## Au2Bi [Fd-3m], holes
r²SCAN with spin–orbit coupling results
remark: The undoped crystal's own electrons and holes change the coefficient by 10 μV/K or more up to 10²¹ per cm³ at 300 K, up to 10²¹ at 600 K and up to 10²¹ at 900 K, and the second set's often at heavier doping and lower temperature too. Those values, of which some even have their sign reversed, hang on the overlap, and on giving electrons and holes the same relaxation time. r2SCAN can close a real gap
highest power factor over relaxation time (300 K): 0.018 ×10¹⁰ W/(m K² s)
highest power factor over relaxation time (600 K): 0.0040 ×10¹⁰ W/(m K² s)

## monoclinic Cu2MgSiTe3S [Cm], hole carriers
HSE06 with spin–orbit coupling results
highest power factor over relaxation time (300 K): 10 ×10¹⁰ W/(m K² s)
highest power factor over relaxation time (600 K): 34 ×10¹⁰ W/(m K² s)
highest power factor over relaxation time (900 K): 56 ×10¹⁰ W/(m K² s)